Calculated properties

crystal, symmetry, case, functional, remark, result
Nb2O5, Pmma, -1% biaxial strain in the (001) plane, MACE-MPA-0 (machine-learned potential), -, E(ε) − E(0) 3.177 meV/atom; avg. in-plane stress (+ = tension) -3.922 GPa
YRu4Si6, I-42m, "-4.5% uniaxial strain along [110], other dimensions held", MACE-MPA-0 (machine-learned potential), -, E(ε) − E(0) 22.78 meV/atom; tension-positive uniaxial stress -10.11 GPa
Ba2Ag5LaSe5S, Cm, +0.5% biaxial strain in the (010) plane, PET-OMat-S (machine-learned potential), -, E(ε) − E(0) 0.305 meV/atom; avg. in-plane stress (+ = tension) 0.369 GPa
orthorhombic Cu3Ge, -, +3% biaxial strain in the (010) plane, GGA-PBEsol, doubtful, E(ε) − E(0) 12.44 meV/atom
ordered In2S2Te0.5Se0.5, Imm2, +3% shear strain between [010] and [001], rMS-RPBEl, -, E(ε) − E(0) 1.323 meV/atom; shear stress 0.379 GPa
Tl3In2Cl2Br3, Cm, -2.4% biaxial strain in the (001) plane, LDA, -, E(ε) − E(0) 2.606 meV/atom; avg. in-plane stress (+ = tension) -0.538 GPa
WTiO4, I41md, +0.8% biaxial strain in the (001) plane, GGA-PBEsol, -, E(ε) − E(0) 1.613 meV/atom; avg. in-plane stress (+ = tension) 3.056 GPa
ordered Cd0.625Hg0.375S, P3m1, -3% biaxial strain in the (0001) plane, r²SCAN, -, E(ε) − E(0) 13.33 meV/atom; avg. in-plane stress (+ = tension) -2.789 GPa